According to DFT-PBEsol, Ga4SiGeO2 (space group C2, no. 5) has a volume of the conventional unit cell of 267.7 Å³, a number of formula units Z of 2 and a volume per atom of 16.73 Å³.

At the r²SCAN+rVV10 level, VOCl2 (space group C2/m) shows a volume of the conventional unit cell (8 atoms) of 145.1 Å³.

According to DFT-PBE, Sn2Si2SSe7 (space group P1, no. 1) has a volume of the conventional unit cell of 365.9 Å³ and a number of formula units Z of 1.

At the DFT-HSE06 level, ZnLa3O (space group Pm-3m, no. 221) shows a volume of the conventional unit cell of 127.5 Å³ and a number of atoms in the cell of 5.